## TaW2N3 in P-62m, no. 189
GGA-PBEsol results
lowest optical phonon at the zone centre (negative if imaginary): 115.5 cm⁻¹
resistivity from phonons at 300 K (in the basal plane): 21.20 μΩ cm
resistivity from phonons at 300 K (along c): 21.16 μΩ cm
electron-phonon coupling constant λ: 0.838
electrons' mean free path at 300 K: 3.872 nm

## α-GeS, sheet, 3-layer-thick film
rev-vdW-DF2 results
cleavage energy: 0.52 J/m2